Formula; Space group; Case; Method; Linear specific heat coefficient γ [mJ/(mol K²)]
Co₃Ir₃W₂; P6̄m2; under biaxial strain of -1.5% in the (112̄0) plane; PBEsol+DMFT; 22.976
C₄H₁₂Br₄CuN₂; C2/c; -; PBEsol+DMFT; 40.66
Ag₃Al₃Co; R3m; -; PBEsol+DMFT; 20.342
LiTi₂; I4/mmm; -; PBEsol+DMFT; 5.802
Cr₂Rh; Fd3̄m; -; PBEsol+DMFT; 4.956
Se₄TeV; C2/m; sheet, layer number N = 1; PBEsol+DMFT; 38.556
CoV; Pm-3m; +1% uniaxial strain along [110]; PBEsol+DMFT; 25.32
GeNiV; Pnma; -; PBEsol+DMFT; 8.952
Ni₅Si; Cmmm; -; PBEsol+DMFT; 26.880
GaNi₅P; P4/mmm; under biaxial strain of -1% in the (100) plane; PBEsol+DMFT; 3.304
AgCu₃Ni; R3m; -; PBEsol+DMFT; 9.725
MoSe₆V₂; P1; Cm ordering; PBEsol+DMFT; 9.603
PtTi₄; R3̄m; -; PBEsol+DMFT; 19.150
TiY₄Zn₆Zr; C2/m; -; PBEsol+DMFT; 51.35
HfTi3Au4; Fmm2; -; PBEsol+DMFT; 54.144
Co₃Ni₂Ru₃; Pmm2; -; PBEsol+DMFT; 63.896
IrSc₂Ti₃; R3̄m; -; PBEsol+DMFT; 55.362
Co₂CsP₂; I4/mmm; +1.6% uniaxial deformation along [001]; PBEsol+DMFT; 6.525
NbPtSi; P6₃mc; fixed HfPtSi cell; PBEsol+DMFT; 11.043
B₄Co₃Fe; Pm; -2.25% uniaxial deformation along [010]; PBEsol+DMFT; 28.224
Co₂Mo₂W (110); I4mm; 10.9 Å thick film; PBEsol+DMFT; 24.750
AuCuInNi; P4₂/mmc; -; PBEsol+DMFT; 5.188
ordered W₀.₅Mo₀.₅C; Pmm2; -; PBEsol+DMFT; 0.860
Heusler InPd₂Sc; Fm3̄m; -; PBEsol+DMFT; 4.608